1. amorphous Ge12S53Si26Te9: DFT (r2SCAN) (remark: a learned potential made the glass) static k value 7.156
2. amorphous Si0.74B0.26OxNy (N/(N+O) = 0.47): DFT (r2SCAN) (remark: a learned potential made the glass) static k value 5.164
3. amorphous Hf0.69Al0.26Si0.05OxNy (N/(N+O) = 0.3): DFT (r2SCAN) (remark: a learned potential made the glass) static k value 17.531
4. amorphous Ge0.5Se0.5: DFT (r2SCAN) (remark: a learned potential made the glass) static k value 19.982
5. amorphous SiO2/Ga2O3/In2O3-doped SnO2 (12.2 mol% SiO2, 7.8 mol% Ga2O3 and 3.3 mol% In2O3): DFT (r2SCAN) (remark: a learned potential made the glass) static k value 13.033
6. amorphous Al51Ba27Si16Hf6 oxynitride with 36% N: DFT (r2SCAN) (remark: a learned potential made the glass) static k value 11.227
7. amorphous Ge29Se39Si32: DFT (r2SCAN) (remark: a learned potential made the glass) static k value 12.810
8. amorphous ZnO-Ga2O3-SiO2-In2O3 (31.1 mol% SiO2, 15.5 mol% Ga2O3 and 8.7 mol% In2O3, balance ZnO): DFT (r2SCAN) (remark: a learned potential made the glass) static k value 9.97
9. amorphous HfO2-Al2O3-ZrO2 (19.8 mol% Al2O3 and 19.2 mol% ZrO2, balance HfO2): DFT (r2SCAN) (remark: a learned potential made the glass) static k value 16.839
10. amorphous ZnO-MgO-HfO2-SnO2 (22 mol% MgO, 16 mol% HfO2 and 8 mol% SnO2, balance ZnO): DFT (r2SCAN) (remark: a learned potential made the glass) static k value 13.729
11. amorphous HfO2-SiO2-Al2O3 (32.3 mol% SiO2 and 7.5 mol% Al2O3, balance HfO2): DFT (r2SCAN) (remark: a learned potential made the glass) static k value 11.353
12. amorphous Sn0.56Zn0.25In0.19O1.655: DFT (r2SCAN) (remark: a learned potential made the glass) static k value 14.142
13. amorphous Si0.9Mg0.1O1.9: DFT (r2SCAN) (remark: a learned potential made the glass) static k value 4.457
14. amorphous Ta2O5-GeO2-SiO2-Nb2O5 (36 mol% GeO2, 20.1 mol% SiO2 and 4.3 mol% Nb2O5, balance Ta2O5): DFT (r2SCAN) (remark: a learned potential made the glass) static k value 12.563
15. amorphous As25Se46Si29: DFT (r2SCAN) (remark: a learned potential made the glass) static k value 7.74
16. amorphous Al0.9Nb0.1O1.6: DFT (r2SCAN) (remark: a learned potential made the glass) static k value 9.532
17. amorphous SiO2-Al2O3-B2O3 (15.8 mol% Al2O3 and 15.8 mol% B2O3, balance SiO2): DFT (r2SCAN) (remark: a learned potential made the glass) static k value 4.324
18. amorphous Si65Mg35 oxynitride with 17% N: DFT (r2SCAN) (remark: a learned potential made the glass) static k value 7.475
19. amorphous Hf67Si25La8 oxide: DFT (r2SCAN) (remark: a learned potential made the glass) static k value 15.253
20. amorphous TiO2/Al2O3-doped SiO2 (11.9 mol% TiO2 and 8.1 mol% Al2O3): DFT (r2SCAN) (remark: a learned potential made the glass) static k value 5.050